[r2SCAN] Ge₃SiO₈ (P3₂21): slope of Eg(T) at T = 300 K = -1.24 meV/K, ΔEg(ZPR) = -700 meV, vibrational correction to the energy gap at 300 K including zero-point motion = -935 meV, band gap shift ΔEg at 300 K relative to 0 K = -235 meV, mean optical dielectric constant = 2.80
[r2SCAN] ZnScRhO4 (Imma): slope of Eg(T) at T = 300 K = -0.40 meV/K, ΔEg(ZPR) = -290 meV, vibrational correction to the energy gap at 300 K including zero-point motion = -344 meV, band gap shift ΔEg at 300 K relative to 0 K = -54 meV, mean optical dielectric constant = 5.40